BiCrSnO5 (bismuth chromium tin oxide) (space group C2/m) was studied in PBE+U, where its unit cell volume (Z = 4) equals 497.9 Å³ and its volume per atom equals 15.56 Å³. Within DFT (r2SCAN), W2Re3C (space group P-6m2) is found to have a volume of the conventional unit cell (6 atoms) of 81.48 Å³. YAu2 intermetallic (space group I4/mmm) was studied in MACE-MPA-0 (a learned potential that was trained on PBE), at its own relaxed structure and not DFT's, where its volume of the conventional unit cell equals 129.2 Å³ and its number of formula units Z equals 2. Within r²SCAN+rVV10, K2HgZn2Se4 (potassium mercury zinc selenide) (space group C2/m) is found to have a unit cell volume (Z = 2) of 464.9 Å³. CdZnS2 (space group P3m1) was studied in DFT-LDA, where its unit cell volume equals 84.63 Å³ and its number of atoms in the cell equals 4. Pr5GeSi2 (space group I4/mcm) was studied in DFT (PBEsol), where its cell volume V equals 838.4 Å³ and its number of formula units Z equals 4. Within SOGGA11, LuGeTeO6 (space group P312) is found to have a volume of the unit cell of 115.0 Å³ and a number of formula units Z of 1. Within DFT (PBEsol), CaAuAs (calcium gold arsenide) (space group P6_3mc) is found to have a unit cell volume of 130.1 Å³, a number of atoms in the cell of 6 and a volume per atom of 21.69 Å³. Mn2GeO5 (space group Cmc2_1) was studied in PBE+U, where its volume of the conventional unit cell equals 349.4 Å³ and its number of atoms in the cell equals 32. Within DFT (PBEsol), SnCs4TeS3 (space group Cc) is found to have a cell volume of 1431 Å³ and a number of formula units Z of 4. Within DFT (r2SCAN), AuHfGeAs (space group P4/nmm) is found to have a volume of the conventional unit cell (8 atoms) of 146.8 Å³. Within DFT (r2SCAN), body-centered cubic lead is found to have a cell volume V (2 atoms) of 61.69 Å³ and a volume per atom of 30.84 Å³. Hf6NbZn5 (space group Immm) was studied in DFT (r2SCAN), where its cell volume V equals 435.8 Å³ and its number of formula units Z equals 2. TiSn (space group P63/mmc) was studied in SOGGA (remark: doubtful: it relaxed to a cell whose proportions differ from the given one's by over 8%), where its unit-cell volume equals 84.42 Å³ and its number of formula units Z equals 2. Within r²SCAN+rVV10, K6LaSb3 (potassium lanthanum antimonide) (space group C2/m) is found to have a unit cell volume (Z = 4) of 1647 Å³. Within DFT-LDA, delta-tantalum nitride is found to have a unit cell volume (Z = 4) of 82.24 Å³. Within PET-OMat-S (machine-learned potential), ZrMnPt2 intermetallic (space group P4/mmm) is found to have a unit cell volume of 64.10 Å³, a number of formula units Z of 1 and a volume per atom of 16.03 Å³. Sr5In4 (space group C2/m) was studied in DFT (r2SCAN), where its unit cell volume (18 atoms) equals 675.0 Å³. Within MACE-MPA-0 (machine-learned potential), ZrHf2SiO8 (space group Cm) is found to have a volume of the unit cell of 324.7 Å³ and a number of atoms in the cell of 24. Within DFT (r2SCAN), Nb2AuAl intermetallic (space group I4/mmm) is found to have a cell volume of 134.2 Å³, a number of formula units Z of 2 and a volume per atom of 16.78 Å³. alpha-gallium phosphate was studied in DFT (PBE), where its unit cell volume (Z = 3) equals 243.5 Å³ and its volume per atom equals 13.53 Å³. Hg2AgBSe4 (space group I-42m) was studied in r²SCAN+rVV10, where its unit cell volume (16 atoms) equals 380.0 Å³. Within PET-OMat-S (machine-learned potential), Nb6AgHg3 intermetallic (space group Amm2) is found to have a unit cell volume of 386.9 Å³ and a number of formula units Z of 2. LiAuRe2O8 (lithium gold rhenium oxide) (space group I-4) was studied in DFT (PBEsol), where its unit cell volume equals 315.6 Å³ and its number of atoms in the cell equals 24. Within DFT (PBEsol), BiBaPO6 (space group P312) is found to have a unit cell volume (9 atoms) of 130.6 Å³ and a volume per atom of 14.51 Å³. ZrLi2Na2S3O (space group Cm) was studied in DFT (PBEsol), where its unit cell volume (Z = 2) equals 315.1 Å³. Within DFT (r2SCAN), Nb3Re intermetallic (space group Pm-3n) is found to have a conventional cell volume (8 atoms) of 138.2 Å³. chalcopyrite cadmium germanium arsenide (space group I-42d) was studied in MACE-MPA-0+D3(BJ) (machine-learned potential), where its cell volume V (16 atoms) equals 404.9 Å³ and its volume per atom equals 25.30 Å³. Within DFT (r2SCAN), zinc-blende ZnS (space group F-43m) is found to have a cell volume V (8 atoms) of 156.3 Å³. SmCuGa3 intermetallic (space group I-4m2) was studied in DFT (r2SCAN), where its unit-cell volume (Z = 2) equals 186.0 Å³. Within DFT (PBE), Ni2InSb (nickel indium antimonide) (space group Immm) is found to have a cell volume (8 atoms) of 132.1 Å³. Within r²SCAN+rVV10, Zr2Hg4In2N (zirconium mercury indium nitride) (space group P-3m1) is found to have a cell volume V (9 atoms) of 185.4 Å³.